Simulation summary

[HSE06+D3] Bi4 Cl2 Ru1 (space group I4/m, No. 87): cell volume V = 853.6 Å³, number of atoms in the cell = 28
[r2SCAN meta-GGA] K2Dy4Cu4Se9 (space group C2/m): cell volume V = 903.6 Å³, number of atoms in the cell = 38, volume per atom = 23.78 Å³
[SevenNet-l3i5+D3(BJ) (machine-learned potential)] hafnium silicate (space group P2, No. 3): cell volume V = 274.6 Å³, number of atoms in the cell = 18
[DFT-LDA] As1 Cu1 In2 S2 (space group I-4m2, No. 119): cell volume V = 270.0 Å³, number of atoms in the cell = 12
[r2SCAN meta-GGA] Ti2MnAl (space group F-43m): cell volume V (Z = 4) = 251.4 Å³, volume per atom = 15.71 Å³
[r2SCAN meta-GGA] Co1 Ga1 Ru1 Y2 (space group Imm2, No. 44): cell volume V (Z = 2) = 194.6 Å³
[r2SCAN meta-GGA] C3 Ta2 W1 (space group P63mc, No. 186): cell volume V = 130.7 Å³, number of formula units Z = 2
[r2SCAN+rVV10] TlPuH2Cl8 (space group P-1): cell volume V = 327.1 Å³, number of atoms in the cell = 12
[optB88-vdW] N2 Pb1 Si1 (space group P3m1, No. 156): cell volume V = 62.64 Å³, number of atoms in the cell = 4, volume per atom = 15.66 Å³
[DFT (PBE)] B4 Ta4 V1 (space group C2/m, No. 12): cell volume V = 209.7 Å³, number of atoms in the cell = 18
[MACE-MPA-0 (machine-learned potential)] C1 Cr4 Mo4 N7 (space group P3m1, No. 156): cell volume V = 147.8 Å³, number of formula units Z = 1
[DFT (PBE)] In3V3N8 (space group Pm): cell volume V = 209.6 Å³, number of atoms in the cell = 14
[rVV10] zirconium trisulfide (space group P21/m, No. 11): cell volume V (Z = 2) = 171.2 Å³
[r2SCAN meta-GGA] Ti5Cr2C7 (space group P-1): cell volume V = 135.9 Å³, number of atoms in the cell = 14
[r2SCAN meta-GGA] Be2 Sn2 Th1 (space group P-3m1, No. 164): cell volume V (Z = 1) = 107.7 Å³
[OFR2] Al4 Co3 Ru1 (space group P4/mmm, No. 123): cell volume V = 93.93 Å³, number of formula units Z = 1, volume per atom = 11.74 Å³
[PBEsol+D3(BJ)] Ag1 F6 Rb1 (space group R-3, No. 148): cell volume V (hexagonal axes) = 359.4 Å³, number of formula units Z = 3
[PBE+D3(BJ)] scandium(III) telluride (space group R-3m, No. 166): cell volume V (hexagonal axes) = 426.2 Å³, number of formula units Z = 3, volume per atom = 28.41 Å³
[r2SCAN+U] F3 Fe1 N1 (space group I41md, No. 109): cell volume V = 562.0 Å³, number of atoms in the cell = 40
[r2SCAN meta-GGA] Cu1 Mg1 Pd1 Zn1 (space group F-43m, No. 216): cell volume V = 227.5 Å³, number of atoms in the cell = 16, volume per atom = 14.22 Å³
[r2SCAN+rVV10] Ga2 In3 Sb5 (space group C2, No. 5): cell volume V = 640.0 Å³, number of formula units Z = 2
[DFT (PBEsol)] Au2GeO3 (space group Cc): cell volume V = 360.0 Å³, number of formula units Z = 4
[DFT (PBE)] Ge5C3 (space group P-43m): cell volume V = 118.9 Å³, number of atoms in the cell = 8, volume per atom = 14.86 Å³
[DFT (PBE)] As1 P1 Sn1 Zn1 (space group I212121, No. 24): cell volume V (16 atoms) = 395.5 Å³, volume per atom = 24.72 Å³
[r2SCAN+rVV10] B2 Li1 Na1 O4 (space group I-4, No. 82): cell volume V (16 atoms) = 125.1 Å³
[MS-B86bl] lithium aluminum oxide (space group I-42d, No. 122): cell volume V (16 atoms) = 166.2 Å³, volume per atom = 10.39 Å³
[PET-OMAD-S (machine-learned potential)] Hg1 Li1 Mg2 (space group Fm-3m, No. 225): cell volume V (16 atoms) = 301.2 Å³, volume per atom = 18.83 Å³
[DFT (PBEsol)] gittinsite (CaZrSi2O7): cell volume V = 272.4 Å³, number of formula units Z = 2
[DFT (PBEsol)] Ag1 Ge1 In1 S4 (space group I-4, No. 82): cell volume V (14 atoms) = 334.1 Å³
[r2SCAN meta-GGA] Ag1 Hf2 O6 Sc1 (space group C2/m, No. 12): cell volume V = 324.0 Å³, number of atoms in the cell = 20
[DFT (PBEsol)] delafossite silver indium oxide: cell volume V (hexagonal axes) = 175.9 Å³, number of atoms in the cell = 12, volume per atom = 14.66 Å³
[HSE06+D3] As3 Bi1 Cl4 Te4 (space group Cm, No. 8): cell volume V (Z = 2) = 689.3 Å³